Calculated properties

DFT (r2SCAN) run on CsLiCoF4 (F-43m) finished: unit cell volume (28 atoms) = 613.2 Å³
PET-OMat-S (machine-learned potential) run on GdMnInO4 (I4mm, #107) finished: cell volume (Z = 2) = 186.2 Å³
DFT (r2SCAN) run on CaAl2Ge2 (P-3m1, #164) finished: cell volume V = 107.6 Å³, number of atoms in the cell = 5
DFT (PBE) run on Li2MgMnF6 (Pc, #7) finished: volume of the unit cell = 220.2 Å³, number of atoms in the cell = 20, volume per atom = 11.01 Å³
MACE-MPA-0+D3(BJ) (machine-learned potential) run on La2TaNbO8 (P2) finished: cell volume = 165.7 Å³, number of formula units Z = 1, volume per atom = 13.81 Å³
PET-OMat-S (machine-learned potential) run on KLi2ScSb2 (C2/m) finished: cell volume (Z = 2) = 312.5 Å³
PET-OMat-S (machine-learned potential) run on Ti2AgAl3 (Cmmm, #65) finished: unit cell volume = 195.0 Å³, number of formula units Z = 2
DFT (PBEsol) run on Mg2Ga3AlO8 (R3m) finished: unit cell volume (hexagonal axes) = 425.3 Å³, number of formula units Z = 3
vdW-DF2 run on tantala (Cmmm, #65) finished: unit cell volume = 204.4 Å³, number of atoms in the cell = 14
hybrid DFT (HSE06) run on RbKSbF5 (Cmcm, #63) finished: unit cell volume = 628.5 Å³, number of atoms in the cell = 32
DFT (r2SCAN) run on BaZn(CN2)2 (I-42d, #122) finished: unit cell volume (Z = 4) = 486.7 Å³
DFT (r2SCAN) run on iron disilicide (I4/mmm, #139) finished: cell volume = 71.80 Å³, number of atoms in the cell = 6
HSE12 run on Hf3Rh6ZnGa2 (Immm, #71) finished: unit cell volume (Z = 2) = 363.8 Å³
DFT (r2SCAN) run on Li4NdTe3 (R-3m) finished: cell volume V (hexagonal axes) = 1216 Å³, number of atoms in the cell = 48
DFT (r2SCAN) run on In3Al2P2As3 (Imm2, #44) finished: volume of the conventional unit cell = 500.9 Å³, number of formula units Z = 2, volume per atom = 25.05 Å³
PBE+D3(BJ) run on gallium(II) sulfide (R3m, #160) finished: cell volume V (hexagonal axes) = 260.0 Å³, number of formula units Z = 6, volume per atom = 21.67 Å³
DFT (PBEsol) run on PoSe3 (Im-3m, #229) finished: unit cell volume (Z = 2) = 200.9 Å³
rev-vdW-DF2 run on SnSb2Te4 (R-3m, #166) finished: unit-cell volume (hexagonal axes) = 682.7 Å³, number of formula units Z = 3, volume per atom = 32.51 Å³
DFT (r2SCAN) run on Cu2AgP6 (P21/c, #14) finished: unit cell volume (36 atoms) = 608.0 Å³
SevenNet-l3i5 (machine-learned potential) run on normal spinel magnesium orthostannate finished: conventional cell volume = 652.3 Å³, number of atoms in the cell = 56
r2SCAN+rVV10 run on Ta2Se (P63/mmc) finished: unit cell volume = 109.3 Å³, number of formula units Z = 2, volume per atom = 18.21 Å³
r2SCAN+U run on spinel zinc ferrite (Fd-3m, #227) finished: volume of the unit cell = 603.1 Å³, number of atoms in the cell = 56
hybrid DFT (HSE06) run on Hf2AlN MAX phase (P63/mmc, #194) finished: unit cell volume (Z = 2) = 125.3 Å³
PET-OMat-S (machine-learned potential) run on Sn3SSeTe (C2, #5) finished: volume of the unit cell (12 atoms) = 345.5 Å³
TM run on Li2BeGeSe4 (I-4, #82) finished: unit-cell volume = 338.0 Å³, number of formula units Z = 2, volume per atom = 21.13 Å³
PET-OMat-S (machine-learned potential) run on ordered PdSi0.25Ge0.75 (Pm, #6) finished: unit cell volume = 129.9 Å³, number of atoms in the cell = 8
DFT (PBE) run on SrCaHfRuO6 (F-43m, #216) finished: volume of the conventional unit cell = 520.7 Å³, number of atoms in the cell = 40
DFT (r2SCAN) run on Fe4Ni3PtSi16 (P4/mmm, #123) finished: unit-cell volume (24 atoms) = 313.9 Å³, volume per atom = 13.08 Å³
DFT (PBEsol) run on Na4IrO4 (I4/m) finished: unit cell volume = 236.1 Å³, number of formula units Z = 2
DFT (PBEsol) run on LiBe2BS4 (Pmn21, #31) finished: volume of the unit cell = 230.4 Å³, number of formula units Z = 2, volume per atom = 14.40 Å³
DFT (r2SCAN) run on Be5Au (F-43m, #216) finished: cell volume V (Z = 4) = 229.3 Å³
SevenNet-l3i5+D3(BJ) (machine-learned potential) run on BaAgBi (P63/mmc, #194) finished: volume of the conventional unit cell = 194.6 Å³, number of formula units Z = 2